Computed values

DFT (r2SCAN) gives cubic CrMg<sub>2</sub>O<sub>4</sub>(100) surface (#227) a work function Φ of 5.57 eV.